We ran r2SCAN+SOC on Zn₂SrBaO₂Se₂ in P3m1 and found that its spin-orbit-induced spin splitting in the valence band is 0.00 meV, its spin splitting of the conduction band is 0.00 meV and its spin-splitting strength α in the conduction band is 0.15 eV Å.
We ran r2SCAN+rVV10 on emplectite BiCuS₂(001) deposited on cubic GeTe(100) and found that its ideal work of separation (W_sep) is 0.38 J/m^2 and its shortest interatomic distance across the interface is 2.59 angstrom.
When a TaCs₂I₆(111) slab in Fm3̄m (6.6 Å thin film) is calculated with LDA, the density of electronic states g(E) within roughly 0.2 eV on either side of the Fermi level is 1.195 states/eV per atom.
When MnNb(PO4)2 in P21/m is calculated with r2SCAN+U, the net magnetic moment μ is 0.33 Bohr magnetons per atom.
We ran r²SCAN on Hf2IrB2 in P4/mbm (remark: metallic, and in good metals electrons carry most of the heat) and found that its B/G ratio is 1.39, its longitudinal speed of sound is 5.71 km/s, its shear sound velocity is 3.46 km/s, its average speed of sound is 3.82 km/s, its Debye temperature θD is 486 K and its κL,min is 1.3 W/m-K.
When Mn₁₂Ge₅ in I4/m (wavelength: 633, thickness: 10) is calculated with r²SCAN, the minimum plasma frequency over polarization directions is 1.65 eV, the ratio of the second-largest to the largest principal plasma energy is 0.62, the R(633 nm) is 51 %, the LSPR quality factor −ε′/ε″ (λ = 633 nm) is 0.00, the lightness L* is 75 and the CIELAB a* is 0.00.
We ran r2SCAN+rVV10 on Sr8PdZn2 in C2/m and found that its cohesion energy is 2.24 eV/atom and its D_calc is 3.21 g cm⁻³.
When Y2NiZn in P4/mmm is calculated with HISS, the calculated VBM–CBM gap is 0.00 eV.
When Tl₂Ba₂O₅ in Ima2 ((001) in-plane biaxial strain of -2.4%) is calculated with r²SCAN, the lowest Γ-point phonon frequency excluding acoustic modes (imaginary reported as negative) is -211.0 1/cm.
We ran r2SCAN+rVV10 on VLi₃S₄ in P4̄3m and found that its S quadrupolar asymmetry parameter ηQ is 0.00, its S quadrupolar coupling constant CQ (absolute value) is 1.87 MHz and its highest nuclear quadrupole resonance frequency of sulfur is 0.935 MHz.
We ran r2SCAN+rVV10 on CuSe₂Cl in P2₁/c and found that its exfoliation energy is 18.7 meV/Å^2, its layer exfoliation energy (ΔE_exf) is 86 meV atom⁻¹, its monolayer ionization energy is 5.67 eV and its depth of the monolayer conduction band minimum below the vacuum level is 4.73 eV.
We ran r²SCAN on In3AlPSb3 in P3m1 (remark: metallic, and in good metals electrons carry most of the heat; the lattice part leaves out scattering by electrons, so may be too high) and found that its lowest Γ-point phonon frequency excluding acoustic modes (imaginary reported as negative) is 28.76 1/cm, its orientation-averaged phonon thermal conductivity at 300 K is 6.390 W/m-K, its lattice thermal conductivity perpendicular to the c axis at 300 K is 6.785 W/m-K, its lattice thermal conductivity in the c direction at 300 K is 5.598 W/m-K and its mean phonon thermal conductivity κph at 300 K, excluding phonon-isotope scattering is 6.412 W/m-K.
We ran r2SCAN+rVV10 on HSO₃F in P2₁2₁2₁ (remark: without LO-TO splitting) and found that its highest-frequency Γ mode without LO–TO splitting is 3099 1/cm.
When Zn₅Au₄Ag₂ in C2/m is calculated with r²SCAN, the Fermi-level DOS projected onto Ag 4d orbitals (per eV per Ag atom) is 0.046, the Fermi-level DOS projected onto Au 5d orbitals (per eV per Au atom) is 0.062 and the Fermi-level DOS projected onto Zn 3d orbitals (per eV per Zn atom) is 0.005.
We ran r²SCAN on InSiP₃ in Pnma and found that its E(VB) − E(VB−1) is 0.19 eV.
We ran r2SCAN+rVV10 shifted to the HSE06 gap on AgYBaTe₂Se in Cmcm and found that its RI (long-wavelength limit) is 2.74, its high-frequency dielectric constant is 7.52, its n(589 nm) is 3.10, its double refraction at long wavelengths is 0.055, its double refraction for 589 nm light is 0.176 and its E_onset (direct absorption, α = 1/μm) is 2.02 eV.
When C₁₂H₁₄Cl₂N₂ in Pnnm is calculated with r2SCAN+rVV10, the E_above_hull is 213 meV atom⁻¹, the cohesion energy is 4.72 eV/atom and the D_calc is 1.45 g cm⁻³.
We ran r2SCAN+rVV10 on SnMg₂SiAs₄ in I4̄ (temperature: 300 K) and found that its lattice contribution to the thermal conductivity is 13 W/m-K, its phonon thermal conductivity of the isotopically pure crystal is 14 W/m-K, its lattice thermal conductivity including grain-boundary scattering (100 nm grains) is 5.1 W/m-K, its phonon thermal diffusivity Dph is 9.0 mm²/s, its CV is 1.49 MJ/(m³ K) and its heat-capacity-weighted relative anharmonic linewidth (% of phonon frequency) is 0.66.
We ran r²SCAN on Rh₇Zr₄Ge₆ in Im3̄m and found that its Rh–Ge nearest-neighbor distance is 2.53 angstrom and its Zr–Rh nearest-neighbor distance is 2.88 angstrom.
When WAs₂ in C2/m ((010) in-plane biaxial strain of -1.2%) is calculated with GGA-PBEsol (remark: without LO-TO splitting), the highest-frequency Γ mode without LO–TO splitting is 309 1/cm.
When AgFeSe₂O₆ in Pna2₁ is calculated with r2SCAN+U, the average Bader charge of Ag is 0.72 e, the average Bader charge of Fe is 1.99 e, the average Bader charge of Se is 2.07 e and the average Bader charge of O is -1.14 e.
We ran LAK on Al₃Be₁₂Mg₁₂Si₂₂P₄₇ in P1 and found that its volume per atom is 19.2 Å3/atom.
When K2PtC2 in P-3m1 is calculated with HSE, the calculated smallest direct band-gap energy Eg,dir is 1.66 eV, the calculated band-gap energy (incl. SOC) is 1.31 eV and the calculated direct band gap with SOC is 1.35 eV.
We ran r2SCAN+rVV10 on PdLi₂Br₅ in Cmcm and found that its unscreened intraband plasma energy is 2.37 eV, its smallest eigenvalue of the unscreened plasma frequency tensor is 0.16 eV, its lowest bulk plasmon energy is 2.40 eV, its onset of interband transitions is 0.49 eV, its width of the transparency window above the plasmon is 0.00 eV and its solar absorptance of an opaque sample is 63 %.